DFT results

crystal & space group & case & expt. & theory & remark & calculated band gap [eV] \\
\hline
ordered In0.5Ga0.5As & P3m1 & - & In0.5Ga0.5As (alloy, F-43m): band gap = 0.81 eV & revPBE0 & - & 1.03 \\
Si5O(PO4)6 & R-3 & - & - & DFT-HSE06 & - & 7.89 \\
LiHgSeH & R-3m & - & - & PBEsol0 & - & 2.30 \\
InAlW2O8 & P-3m1 & - & - & DFT-HSE06 & - & 5.29 \\
RbAgPuSeS2 & P21/m & - & - & DFT-HSE06 & - & 0.46 \\
TiNbAs & P4/nmm & - & - & DFT-HSE06 & - & 0.00 \\
RhZnSn & F-43m & cell parameters taken from AgZnSn & - & PBEsol+DMFT & - & 0.00 \\
BPH4 & Pmn21 & - & - & DFT-HSE06 & - & 5.82 \\
V4Pd4AgAu3 & C2 & +0.5% (001) biaxial strain & - & DFT-PBEsol & doubtful & 0.00 \\
K2PbO3 & Cmc21 & - & - & DFT-HSE06 & - & 2.74 \\
ordered Mg0.2Zn0.8Se & I-4 & - & - & r2SCAN+D4 & - & 2.14 \\
PdF4 & Fdd2 & +2.4% biaxial strain parallel to (001), zero out-of-plane strain & - & DFT-PBEsol & - & 0.77 \\
KCuFe2O4 & P-6m2 & - & - & r2SCAN+U & - & 0.99 \\
Na2Se5 & C2/m & +0.75% shear strain between [001] and [010] & - & DFT-HSE06 & - & 1.11 \\
TlAgBaCl6 & P312 & - & - & r2SCAN+rVV10 & - & 1.37 \\
KMn(SO4)2 & P-1 & - & - & r2SCAN+U & - & 1.28 \\